Computed values

* orthorhombic intermetallic Gd9ZnGa2 (space group Cmmm): HISS volume of the conventional unit cell 708.2 Å³, number of formula units Z 2
* rhombohedral ZnAlAsTe (space group R3m): r2SCAN+rVV10 volume of the conventional unit cell (hexagonal axes, 12 atoms) 302.8 Å³
* cubic Li9NTe3 (space group Pm-3m): MACE-MPA-0+D3(BJ) (machine-learned potential) volume of the conventional unit cell (Z = 1) 208.7 Å³
* orthorhombic tantalum aluminum silicide TaAlSi (space group Fdd2): DFT-PBEsol volume of the conventional unit cell (24 atoms) 365.4 Å³, volume per atom 15.22 Å³
* rhombohedral sodium indium fluoride NaInF4 (space group R-3m): DFT-PBEsol volume of the conventional unit cell (hexagonal axes, 18 atoms) 230.2 Å³
* tetragonal strontium rhenium oxide Sr11Re4O24 (space group I4_1/a): DFT-r2SCAN volume of the conventional unit cell 2201 Å³, number of atoms in the cell 156, volume per atom 14.11 Å³
* orthorhombic nickel silicide Ni5Si (space group Cmmm): PET-OMat-S (machine-learned potential) volume of the conventional unit cell (12 atoms) 128.5 Å³
* MgZn3Hf4N8 (space group C2): DFT-HSE06 volume of the conventional unit cell (32 atoms) 435.5 Å³
* Si3O4BrCl3 (space group C2): DFT-r2SCAN volume of the conventional unit cell 1290 Å³, number of atoms in the cell 44
* BiAlS3 (space group Ama2): r2SCAN+rVV10 volume of the conventional unit cell (Z = 4) 512.8 Å³
* high tridymite (silica): MACE-MPA-0 (machine-learned potential) volume of the conventional unit cell (12 atoms) 207.5 Å³
* rhombohedral samarium bismuth oxide SmBi3O6 (space group R-3): DFT-r2SCAN volume of the conventional unit cell (hexagonal axes) 1070 Å³, number of atoms in the cell 60